Calculated properties

Task: estimate the DFT-r2SCAN result for AuHf2Rh [P4/mmm, tetragonal].
Answer: unit-cell volume 73.15 Å³ and number of atoms in the cell 4

Q: What does MACE-MPA-0 (machine-learned potential) give for GeO3Zn [R-3c, rhombohedral]?
A: The unit-cell volume (hexagonal axes) is 347.6 Å³, the number of formula units Z is 6 and the volume per atom is 11.59 Å³.

Q: What does DFT-r2SCAN give for AlNa2NiO4 [P2/m, monoclinic] (remark: not the ground state)?
A: The unit-cell volume (8 atoms) is 76.17 Å³.

Q: What does DFT-PBE give for NiPtRu2 [P2/m, monoclinic]?
A: The unit-cell volume is 54.44 Å³ and the number of atoms in the cell is 4.

Q: What does r2SCAN+D3(BJ) give for 2H-GaS?
A: The unit-cell volume is 172.0 Å³, the number of atoms in the cell is 8 and the volume per atom is 21.50 Å³.

Q: What does DFT-HSE06 give for InO4Sr2 [I4/mmm, tetragonal]?
A: The unit-cell volume (14 atoms) is 213.6 Å³.

Task: estimate the DFT-HSE06 result for LiHg2TaF8 [C2/c].
Answer: unit-cell volume 864.0 Å³ and number of atoms in the cell 48

Task: estimate the HISS+SOC result for AlGa2N2P [Imm2, orthorhombic].
Answer: unit-cell volume 161.4 Å³ and number of atoms in the cell 12

Task: estimate the PBEsol+D3(BJ) result for Ca4Te3Se [Pm-3m].
Answer: unit-cell volume 229.3 Å³ and number of formula units Z 1

Task: estimate the DFT-PBEsol result for AlCo3Mo4Nb8 [Pm-3m, cubic].
Answer: unit-cell volume (Z = 1) 247.1 Å³

Task: estimate the PET-OMat-S (machine-learned potential) result for Si4TaTiV2 [Pmm2, orthorhombic].
Answer: unit-cell volume 115.3 Å³ and number of atoms in the cell 8

Q: What does vdW-DF2 give for Pt2Tm [Fd-3m, cubic]?
A: The unit-cell volume (24 atoms) is 486.7 Å³.